formula & space group & method & volume per atom [Å³/atom] \\
\hline
NaCoVSe3 & P21/m & r²SCAN & 20.4 \\
Al$_2$HgTe$_4$ & I$\bar{4}$, No. 82 & r2SCAN+rVV10 & 32.3 \\
RuMnBaO$_6$ & P312, No. 149 & r2SCAN+U & 14.3 \\
BiAg$_3$S$_4$ & I$\bar{4}$2m, No. 121 & MS1 & 25.1 \\
AlInScN$_3$ & P3m1, No. 156 & HSE06 & 10.7 \\
CdZnMg$_4$O$_6$ & C2/m, No. 12 & MACE-MPA-0 (machine-learned potential) & 10.4 \\
Al$_3$Pd$_3$Ag & Imm2, No. 44 & PET-OMAD-S (machine-learned potential) & 14.9 \\
SnSc$_2$NiO$_6$ & R3, No. 146 & r2SCAN+U & 11.4 \\
Ca2VO4 & I4/mmm & PBEsol & 11.6 \\
Ni$_2$GeO$_4$ & Fd$\bar{3}$m, No. 227 & r²SCAN & 9.9 \\
Al$_3$NiLa & I$\bar{4}$m2, No. 119 & PBEsol & 19.0 \\
NaSbS$_2$O$_8$ & C2/m, No. 12 & r²SCAN & 13.9 \\